Simulation summary

PBEsol gives ordered Ge0.5Si0.5O2 in P-3m1 a unit cell volume (12 atoms) of 226.7 Å³.
r2SCAN predicts that intermetallic CaY in P3m1 has a volume of the conventional unit cell (Z = 2) of 151.2 Å³ and a volume per atom of 37.80 Å³.
PBEsol predicts that HfTa3Si2Ge2 in Pm has a unit cell volume (Z = 1) of 129.0 Å³.
PBEsol gives FeCoSi in P3m1 a unit-cell volume of 63.42 Å³ and a number of formula units Z of 2.
PBEsol gives intermetallic Zr8In4GaSn3 in I4/mmm a cell volume V (32 atoms) of 672.6 Å³.
r2SCAN+rVV10 predicts that GaTaF6 (gallium tantalum fluoride) in P4_2/mcm has a unit cell volume (16 atoms) of 255.4 Å³.
MACE-MPA-0 (machine-learned potential) predicts that GaAlSe3 in R3c has a unit cell volume (hexagonal axes) of 647.8 Å³ and a number of atoms in the cell of 30.
PET-OMAD-S (machine-learned potential) gives Li2BiNbO6 (lithium bismuth niobium oxide) in R3 a volume of the conventional unit cell (hexagonal axes, 30 atoms) of 331.1 Å³ and a volume per atom of 11.04 Å³.